DFT results

Zr2BeSiS (P-6m2) by DFT-r2SCAN => cell volume (5 atoms) 80.85 Å³
CsCl-type HoZn by DFT-r2SCAN => unit cell volume (Z = 1) 43.96 Å³, volume per atom 21.98 Å³
hexagonal Ag1 Al1 (P$\bar{6}$m2) by optB88-vdW => unit cell volume 34.76 Å³, number of formula units Z 1, volume per atom 17.38 Å³
monoclinic As1 Te1 (P2$_{1}$/c) by r2SCAN+rVV10 => unit-cell volume 248.9 Å³, number of atoms in the cell 8
orthorhombic Ge1 Rh1 (Pnma) by DFT-r2SCAN => volume of the conventional unit cell 120.9 Å³, number of atoms in the cell 8, volume per atom 15.11 Å³
Tl2(SH)Br (P21/m) by r2SCAN+rVV10 => unit-cell volume (10 atoms) 258.7 Å³
orthorhombic La2 Li1 S5 Sb1 (Pnma) by DFT-r2SCAN => cell volume 800.3 Å³, number of formula units Z 4
tetragonal F1 N1 S1 (P$\bar{4}$2$_{1}$c) by vdW-DF2 => conventional cell volume 346.8 Å³, number of atoms in the cell 24
rhombohedral As2 Ca3 (R$\bar{3}$c) by DFT-r2SCAN => conventional cell volume (hexagonal axes) 932.7 Å³, number of formula units Z 6
monoclinic tetrathiafulvalene (C$_{6}$H$_{4}$S$_{4}$) by r2SCAN+D3(BJ) => unit-cell volume 379.4 Å³, number of formula units Z 2
trigonal Al1 As2 In1 (P3m1) by DFT-r2SCAN => volume of the unit cell 102.1 Å³, number of formula units Z 1
trigonal Cd1 H4 O4 Zn1 (P$\bar{3}$m1) by r2SCAN+rVV10 => unit-cell volume (10 atoms) 87.80 Å³, volume per atom 8.780 Å³
monoclinic Se2 Te2 Ti1 Zr1 (Pm) by DFT (LDA) => volume of the unit cell 146.9 Å³, number of formula units Z 1, volume per atom 24.48 Å³
rhombohedral As8 Ga5 In3 (R3m) by DFT-PBEsol => unit cell volume (hexagonal axes) 1187 Å³, number of atoms in the cell 48
Pt5Zn2Si (Pbam) by DFT-r2SCAN => volume of the unit cell 229.8 Å³, number of atoms in the cell 16
body-centered cubic Nb by DFT-PBE => unit-cell volume (2 atoms) 36.24 Å³, volume per atom 18.12 Å³